Simulation summary

With MACE-MPA-0 (machine-learned potential), we obtain for Co2Si-type Ni₂Ge a cell volume of 142.7 Å³ and a number of atoms in the cell of 12.